Simulation summary

trigonal Bi1 In1 O8 V2 (P-3m1, #164); r2SCAN; In 5p orbital occupancy per atom 0.6; occupied In 5p band center relative to the valence band maximum -3.70 eV; V 3d orbital occupancy per atom 2.9; occupied V 3d band center relative to the valence band maximum -3.12 eV; O 2p orbital occupancy per atom 4.8; occupied O 2p band center relative to the valence band maximum -2.25 eV
monoclinic C6 Hf1 Mo2 Ta4 Zr1 (Pm, #6), -0.75% biaxial strain in the (010) plane; PBEsol; calculated bandgap 0.00 eV
Ni3SiP (Pmc21); r2SCAN; volume per atom 12.5 Å^3/atom
rhombohedral H1 Se2 V1 (R3m, #160), freestanding sheet, 1 layer; PBEsol+DMFT; largest screened d-shell local moment in the paramagnetic phase 0.000 μ_B; maximum equal-time d-shell moment 1.760 μ_B
monoclinic Cr2 Mn1 Na3 Se6 (C2/m, #12); r2SCAN; resistivity × MFP, worst axis 185 ×10⁻¹⁶ Ω m²; current spin polarisation P 100 %
monoclinic Hf2 Ni1 Sb1 Ti4 (Pm, #6), -0.8% biaxial strain in the (100) plane; CHGNet 0.3.0 (machine-learned potential); volume per atom 17.9 Å^3/atom
orthorhombic B2 Nb1 Ti1 (Amm2, #38); r2SCAN; Ti 3d partial density of states at the Fermi level per eV per Ti atom 0.75; Nb 4d partial density of states at the Fermi level per eV per Nb atom 0.63; B 2p partial density of states at the Fermi level per eV per B atom 0.075
Sc2Fe3Ru (P63/mmc); r2SCAN; imaginary part of the interband dielectric function at 0.5 eV 63; imaginary part of the interband dielectric function at 0.75 eV 58; imaginary part of the interband dielectric function at 1 eV 45; imaginary part of the interband dielectric function at 1.25 eV 39; imaginary part of the interband dielectric function at 1.5 eV 36; imaginary part of the interband dielectric function at 2 eV 20
tetragonal Al2 Lu1 Y1 (P4/mmm, #123); r2SCAN; D_calc 5.901 g/cm^3; mean nearest-neighbor separation 3.074 Å; mean separation ⟨d⟩ between yttrium and its 8 closest neighbors 3.074 Å; mean separation ⟨d⟩ between lutetium and its 8 closest neighbors 3.074 Å
La3Ga5ZrO14 (P321); r2SCAN; effective hole mass parallel to the ab plane 5.7 m_0; effective mass of holes in the c direction 2.8 m_0
Fm-3m ZrO2(111) with a Fm-3m Pt(111) overlayer; r2SCAN+rVV10 with HSE06 band edges (remark: this method failed a lab check: a barrier's change between two metals on one substrate); Ec − EF at the interface 2.29 eV; EF − Ev at the interface 2.70 eV
tetragonal C1 Ni2 Rh4 Sc2 (I4/mmm, #139); r2SCAN; magnetization 0.13 T; Fermi-level spin polarization -57 %
orthorhombic Ge1 Ir1 Ni1 (Pnma, #62); r2SCAN; principal component of the electric field gradient at the nickel site 2.50 ×10²¹ V/m²; ηQ(Ni) 0.44; Ni quadrupolar coupling constant CQ (absolute value) 9.80 MHz; frequency of the uppermost Ni NQR line 5.06 MHz; principal component of the electric field gradient at the germanium site 8.91 ×10²¹ V/m²; ηQ(Ge) 0.09
4H-SiC, Be-S pair (Be_Si–S_C); r2SCAN; donor level (+/0) above Ev -0.17 eV
orthorhombic Fe5 Zn1 (Cmmm, #65); MACE-MPA-0 (machine-learned potential); volume per atom 12.1 Å^3/atom
Ca2Al2Sn2O9 (Pbcn), Cr on Sn's site, in the growth that favours it most; r2SCAN with HSE06 band edges; defect formation energy at the valence band maximum (q = +2) -2.14 eV; defect formation energy at the valence band maximum (q = -1) 3.57 eV
tetragonal Co1 Hf1 Mn1 Zr1 (P4mm, #99); r2SCAN; Zr quadrupolar coupling constant CQ (absolute value) 11.1 MHz; frequency of the uppermost Zr NQR line 3.34 MHz; principal component of the electric field gradient at the manganese site -0.80 ×10²¹ V/m²; ηQ(Mn) 0.00; Mn quadrupolar coupling constant CQ (absolute value) 6.37 MHz; frequency of the uppermost Mn NQR line 1.91 MHz
tetragonal In1 Mg14 Zn1 (P4/mmm, #123); r2SCAN; volume-specific absorption cross-section σ_abs/V of a small sphere in H₂O (400–700 nm) 5.0 μm²/μm³; volume-specific absorption cross-section σ_abs/V of a small sphere in H₂O (700–1350 nm) 1.1 μm²/μm³
orthorhombic Co14 Fe1 Ir1 (Amm2, #38); r2SCAN; mean atoms-in-molecules (AIM) basin volume for Fe 10.1 Å^3; mean atoms-in-molecules (AIM) basin volume for Co 10.8 Å^3; mean atoms-in-molecules (AIM) basin volume for Ir 16.5 Å^3
monoclinic Cl3 Pb3 Sb1 (P21/m, #11); r2SCAN+rVV10; Pb 6s orbital occupancy per atom 1.9; occupied Pb 6s band center relative to the valence band maximum -7.89 eV; Pb 6p orbital occupancy per atom 1.5; Sb 5s orbital occupancy per atom 1.6; occupied Sb 5s band center relative to the valence band maximum -8.78 eV; Sb 5p orbital occupancy per atom 3.7
melt-quenched amorphous As15Ge13Se72; r2SCAN with HSE06's shift (remark: a learned potential made the glass; this method failed a lab check: Tauc gap, between like materials); calculated Tauc band gap 1.785 eV
orthorhombic K2 O4 Tl1 V1 (Pmmn, #59); r2SCAN shifted to the HSE06 gap; energy at which direct absorption first reaches 1 per micrometre 4.65 eV; calculated absorption threshold measured from the band-gap energy 0.26 eV; energy at which direct absorption first reaches 10 per micrometre 4.73 eV; α at 589 nm (direct transitions only) 0.00 per μm; maximum theoretical PV efficiency for a 0.5-micrometer-thick absorber (direct absorption only) 0.0 %
PaSiTe (I4/mmm); r2SCAN, intrinsic part, bands filled at 300 K; collinear spin Hall conductivity from r2SCAN with spins parallel to the spin current 207 ħ/e S/cm; r2SCAN SHC -138 ħ/e S/cm
YMgCl4 (P-3m1); r2SCAN+rVV10; volume per atom 23.7 Å^3/atom
monoclinic C2 Na2 O4 (P21/c, #14), at 300 K; r2SCAN; v_median of heat-carrying phonons 2.8 km/s; median τph (heat carriers) 2.8 ps
β-TaRu; r2SCAN; Ta 5d partial density of states at the Fermi level per eV per Ta atom 1.04; Ru 4d partial density of states at the Fermi level per eV per Ru atom 0.78
tetragonal Ca2 Cu1 N1 Ni1 (P4/mmm, #123); r2SCAN; resistivity × MFP, worst axis 31.0 ×10⁻¹⁶ Ω m²
(213)-oriented tetragonal Ag2 As1 Cu1 S4 surface (I-42m, #121); r2SCAN (remark: may be polar); γ_surf 0.34 J/m2
monoclinic Mg1 Mo3 O6 (Pc, #7); r2SCAN+U; net magnetization 0.00 Bohr magnetons per atom
hexagonal N2 Sb1 Sc4 Sn1 (P-6m2, #187); r2SCAN; imaginary part of the interband dielectric function at 0.5 eV 36; imaginary part of the interband dielectric function at 0.75 eV 46; imaginary part of the interband dielectric function at 1 eV 52; imaginary part of the interband dielectric function at 1.25 eV 37; imaginary part of the interband dielectric function at 1.5 eV 14; imaginary part of the interband dielectric function at 2 eV 11
Zr2CSb (P63/mmc); r2SCAN; mean energy of the filled antimony 5p states measured from the Fermi level -3.31 eV
orthorhombic Ni1 Sc2 Si1 (Amm2, #38); Meep, on r2SCAN; 248 nm extinction ratio as a wire-grid polarizer 24.8 dB; wire-grid polarizer transmittance at 248 nm 44 %